Calculated properties

Ti2GeO6 (space group Ibam) was studied in DFT-HSE06, where its cell volume V (36 atoms) equals 709.6 Å³ and its volume per atom equals 19.71 Å³.
Within PET-MAD-S 1.6 (machine-learned potential), the Pd-Au-Sn compound PdAuSn8 (space group C222) is found to have a cell volume V (Z = 2) of 497.7 Å³.
AlGaSbBi (space group I212121) was studied in DFT (LDA), where its cell volume V equals 469.7 Å³ and its number of formula units Z equals 4.
Within PET-OMat-S+D3(BJ) (machine-learned potential), BiSeI (space group P21/m) is found to have a cell volume V (Z = 2) of 207.4 Å³ and a volume per atom of 34.56 Å³.
Within DFT (LDA), Ag2F (space group P-3m1) is found to have a cell volume V of 41.08 Å³ and a number of atoms in the cell of 3.
Within r²SCAN+rVV10, the rubidium platinum sulfide RbPt2S3 (space group R-3m) is found to have a cell volume V (hexagonal axes) of 855.0 Å³ and a number of formula units Z of 6.
Within DFT (LDA), the barium silver gallium germanide BaAg2GaGe (space group P4/nmm) is found to have a cell volume V of 217.9 Å³ and a number of formula units Z of 2.
Within DFT-r2SCAN, the Y-Sc-Ga compound YScGa4 (space group F-43m) is found to have a cell volume V of 440.2 Å³ and a number of formula units Z of 4.
the lanthanum manganese oxide La4Mn3O12 (space group P-1) was studied in DFT-r2SCAN, where its cell volume V equals 225.9 Å³ and its number of atoms in the cell equals 19.
Within DFT-PBE, ordered Hf0.6Zr0.4N (space group R-3m) is found to have a cell volume V (hexagonal axes, 30 atoms) of 355.9 Å³.
the copper aluminum sulfide CuAl2S4 (space group Fd-3m) was studied in DFT-r2SCAN, where its cell volume V (Z = 8) equals 970.5 Å³.
Within SevenNet-l3i5 (machine-learned potential), ordered Hf0.5Zr0.5O2 (space group P21/c) is found to have a cell volume V (12 atoms) of 156.3 Å³ and a volume per atom of 13.03 Å³.
the Na-Ag-Au-Bi compound Na4AgAuBi2 (space group P-6m2) was studied in r²SCAN+rVV10, where its cell volume V equals 209.8 Å³, its number of formula units Z equals 1 and its volume per atom equals 26.22 Å³.
the Nb-Ga compound Nb5Ga3 (space group I4/mcm) was studied in DFT-r2SCAN, where its cell volume V (32 atoms) equals 537.3 Å³.
Within MACE-MPA-0 (machine-learned potential), GeBi2S2Te2 (space group I-4m2) is found to have a cell volume V of 405.4 Å³ and a number of atoms in the cell of 14.
the barium osmium technetium oxide Ba3Os2Tc2O12 (space group R-3m) was studied in DFT-r2SCAN, where its cell volume V (hexagonal axes, Z = 3) equals 749.0 Å³ and its volume per atom equals 13.14 Å³.